Computed values

Formula  Symmetry  System  Method  Remark  Result  experimental value
Ta4AlGeC2  P-6m2, No. 187  -  DFT-r2SCAN  -  bulk modulus B 211 GPa  -
Tl4Ga4S6TeSe  Cm  -  DFT-PBEsol  -  volume 23.5 Å3/atom  -
NiAl2Si  Pnma  -  DFT-r2SCAN  -  3d-projected local density of states at the Fermi level per eV per nickel atom 0.21; 3p-projected local density of states at the Fermi level per eV per aluminum atom 0.12; 3p-projected local density of states at the Fermi level per eV per silicon atom 0.22  -
Ir2CoNiAl4  P4mm, No. 99  -  rVV10  doubtful: it includes the strain energy of another functional's geometry  enthalpy of formation -0.76 eV/atom  -
TlGaF4  C2/c, No. 15  -  DFT-r2SCAN  -  hole effective mass mh* at 4° from [001] 3.4 m_e; mh* along b 5.2 m_e; valence-band hole effective mass at an angle of 4° to the reciprocal axis a* 20 m_e  -
ScTi2Co3  P4/mmm, No. 123  non-spin-polarized  DFT-r2SCAN  -  bulk modulus B 161 GPa  -
Pd5ZnSe  P4/mmm, No. 123  -  DFT-PBEsol  -  phonon resistivity ρph perpendicular to c at T = 300 K 31.22 μΩ-cm; phonon-induced electrical resistivity in the c direction at 300 K 18.78 μΩ-cm; λ 0.192; electronic mean free path ℓ at 300 K 14.50 nm  -
Rb2SrCaAsP  Pmm2, No. 25  (1,1) superlattice  DFT-HSE06  -  effective mass of electrons 0.25 m_e  -
Sr2OsO5  Pnma  -  DFT-r2SCAN  With all its spins parallel, the crystal lies 57 meV per spin above this order in r2SCAN, which is far more than in the model. So its spins don't follow the model, and none of these values can be relied on  paramagnetic Curie temperature θp -85 K  -
KCl(110) (Fm-3m)/LuNiSb(110) (F-43m), lattice match 2  -  -  r2SCAN+rVV10 with HSE06 band edges  -  valence band step from LuNiSb to KCl -5.84 eV; conduction band step from LuNiSb to KCl 0.410 eV  -
Fm-3m HfO2(110) on P-4m2 Ga2AsP(100) [zincblende (110)]  -  -  r2SCAN+rVV10  -  ideal work of separation 0.874 J m⁻²; shortest film–substrate distance 1.87 Å; interface dipole -0.738 eV  -
wurtzite GaP  -  -  DFT-r2SCAN  -  effective hole mass parallel to the ab plane 0.53 m_e; mh* (∥ c) 0.89 m_e  GaP (F-43m): hole mass 0.5 m_e (298 K), hole mass 0.5 m_e (mean value)
Rb4HgBi2  R-3m, No. 166  -  r2SCAN+rVV10  -  rms displacement of Rb along c at 298 K 0.230 Å; rms thermal displacement of Rb atoms normal to the c axis at 298 K 0.199 Å; rms displacement of Hg along c at 298 K 0.172 Å; rms thermal displacement of Hg atoms normal to the c axis at 298 K 0.191 Å; rms displacement of Bi along c at 298 K 0.171 Å; rms thermal displacement of Bi atoms normal to the c axis at 298 K 0.197 Å  -
Rh2Cu  C2/m, No. 12  -  DFT-r2SCAN  -  average partial charge on rhodium by Bader partitioning -0.10 e; average partial charge on copper by Bader partitioning 0.20 e  -
Pb3S2Se  C2/c  -1.6% biaxial strain in the (001) plane  DFT-PBEsol  without LO-TO splitting  highest Γ-point phonon frequency 213 cm-1  -
Ga2TeSe2  I4_1md, No. 109  -  r2SCAN+rVV10  -  bulk modulus B 28 GPa  -
Zr3Ni4Bi2Sb2  I-42m, No. 121  -  r2SCAN + SOC  The undoped crystal's own electrons and holes change the coefficient by 10 μV/K or more up to 10¹⁸ per cm³ at 600 K and up to 10¹⁹ at 900 K, and the second set's often at heavier doping and lower temperature too. Those values, of which some even have their sign reversed, hang on the gap, and on giving electrons and holes the same relaxation time. HSE06 gives these bands a gap of 0.59 eV  Seebeck coefficient S (undoped, DOS scattering, 300 K) -152 μV/K; Seebeck coefficient S (undoped, DOS scattering, 600 K) 49 μV/K; Seebeck coefficient S (undoped, DOS scattering, 900 K) 11 μV/K  -
FeSi-type PtAl  -  +0.5% uniaxial deformation along [110]  DFT-r2SCAN  -  mass density 12.68 g/cc; average nearest-neighbour interatomic distance 2.601 Å; smallest first-neighbour distance of platinum 2.599 Å; largest Pt–ligand distance in the first coordination shell 2.632 Å; average lateral strain -0.159 %  unstrained PtAl (P213): density 12.8 g/cm³ (X-ray)
FeRu3Si4  Im-3m, No. 229  -  DFT-r2SCAN  -  bulk modulus B 274 GPa  -
Co2Rh3Pt4  C2/m  -  DFT-r2SCAN  -  computed Eg (with SOC) 0.00 eV  -
Ti2VO4  Cmmm  -  r2SCAN+U  -  volume 10.7 Å3/atom  -
V5RhGe2  P-4m2, No. 115  -  DFT-r2SCAN  -  ρλ figure of merit along the worst transport axis 12.3 ×10⁻¹⁶ Ω m²  -
La2SnSe  R-3m, No. 166  -  DFT-HSE06  -  magnetization M 0.00 μ_B/atom  -
C12H16NiS8  P1, No. 1  -  r2SCAN+rVV10  -  distance to the convex hull 115 meV/atom; cohesive energy 4.37 eV/atom; mass density 1.84 g/cc  -